First-principles data

compound & space group & system & functional & distance from germanium to the furthest atom in its first coordination sphere [Å] & ΔV/V [%] \\
\hline
Ce3Pt4Ge2Si2 & Immm, No. 71 & under 3 GPa pressure & GGA-PBEsol & 2.451 & -2.204 \\